Simulation summary

At the r²SCAN+U level, MoNi2O6 [P-3, trigonal] shows a unit-cell volume of 469.4 Å³, a number of formula units Z of 4 and a volume per atom of 13.04 Å³.
At the HSEsol level, Re3Si [Fm-3m] shows a conventional cell volume of 218.9 Å³ and a number of formula units Z of 4.
According to MACE-MPA-0 (machine-learned potential), BeGe2MgSb4 [I-4, tetragonal] has a conventional cell volume of 462.2 Å³, a number of formula units Z of 2 and a volume per atom of 28.89 Å³.
According to HSE12s, TiNbV4 [F-43m] has a cell volume (24 atoms) of 349.0 Å³.
At the r²SCAN level, AgHfS4Sc [Imma, orthorhombic] shows a volume of the conventional unit cell of 612.7 Å³ and a number of atoms in the cell of 28.
According to OFR2, PdV5 [P4/mmm, tetragonal] has a unit cell volume (6 atoms) of 80.13 Å³.
According to r²SCAN, BeCd3Te4 [Pmm2, orthorhombic] has a unit cell volume of 253.5 Å³ and a number of atoms in the cell of 8.
At the PBE level, Mg2N4SiSn [I-4, tetragonal] shows a conventional cell volume (16 atoms) of 202.7 Å³.
At the PET-OMAD-S (machine-learned potential) level, rock salt MgSe shows a cell volume of 161.6 Å³, a number of atoms in the cell of 8 and a volume per atom of 20.20 Å³.
According to r²SCAN+D4, AgGaMg2S4 [I-42m, tetragonal] has a unit cell volume (16 atoms) of 349.6 Å³.
At the PBEsol level, NiSiW2 [P4/mmm, tetragonal] shows a unit cell volume of 54.30 Å³ and a number of atoms in the cell of 4.
At the rev-vdW-DF2 level, GeZn2Zr [I4/mmm, tetragonal] shows a unit cell volume (8 atoms) of 138.9 Å³ and a volume per atom of 17.36 Å³.
At the PBEsol level, Mn6Mo2Si3W [C2/m, monoclinic] shows a unit cell volume (Z = 2) of 282.6 Å³ and a volume per atom of 11.77 Å³.
At the PBEsol level, SnSi3CGe3 [R3m] shows a unit cell volume (hexagonal axes, 24 atoms) of 476.1 Å³.
According to r²SCAN+U, Cu9Ta10F60 [P-1] has a conventional cell volume of 1125 Å³ and a number of formula units Z of 1.
At the r²SCAN level, CaHfSe6Y2 [Fdd2, orthorhombic] shows a cell volume V of 2227 Å³, a number of formula units Z of 8 and a volume per atom of 27.84 Å³.
At the HSE06 level, Hg2NiO6Te [R-3, rhombohedral] shows a unit cell volume (hexagonal axes) of 355.2 Å³ and a number of atoms in the cell of 30.
At the r²SCAN level, V3O7 [I4/mmm] shows a volume of the conventional unit cell of 694.8 Å³, a number of formula units Z of 6 and a volume per atom of 11.58 Å³.
According to MACE-MPA-0 (machine-learned potential), Cl2Co [I-42d, tetragonal] (remark: not the ground state) has a unit cell volume of 344.2 Å³ and a number of formula units Z of 4.
At the r²SCAN+U level, perovskite CrInO3 shows a volume of the conventional unit cell of 210.4 Å³ and a number of atoms in the cell of 20.
According to HSE06, Hf3O24V8Zn [P-1, triclinic] has a volume of the unit cell (36 atoms) of 488.2 Å³.
According to r²SCAN+rVV10, BiHS2 [Pnma, orthorhombic] has a cell volume (16 atoms) of 336.0 Å³ and a volume per atom of 21.00 Å³.
At the r²SCAN level, HNbTi2 [I-4m2, tetragonal] shows a cell volume (8 atoms) of 108.7 Å³.
According to r²SCAN, AgCaMgSi2 [I-4m2, tetragonal] has a conventional cell volume of 198.2 Å³, a number of atoms in the cell of 10 and a volume per atom of 19.82 Å³.